Calculated properties

HgV3 (Pm-3n) by GGA-PBEsol → unit cell volume 116.0 Å³, number of formula units Z 2
MoHfN2 (P-3m1) by TPSS → unit cell volume (4 atoms) 43.80 Å³
Bi2SeS2 (R-3m) by HSE → unit cell volume (hexagonal axes) 449.1 Å³, number of formula units Z 3
Ga2In2As3Sb (R3m) by GFN1-xTB (tight binding) → unit cell volume (hexagonal axes, 24 atoms) 638.4 Å³
Bi4As2Se3 (P-3m1) by MACE-MPA-0+D3(BJ) (machine-learned potential) → unit cell volume 249.1 Å³, number of formula units Z 1
Cu2LiKBr4 (I222) by vdW-DF3-opt2 → unit cell volume 423.7 Å³, number of atoms in the cell 16
SnIn2Co3 (P6/mmm) by GGA-PBEsol → unit cell volume (6 atoms) 99.54 Å³, volume per atom 16.59 Å³
SrBaPI (R3m) by GGA-PBEsol → unit cell volume (hexagonal axes) 431.4 Å³, number of formula units Z 3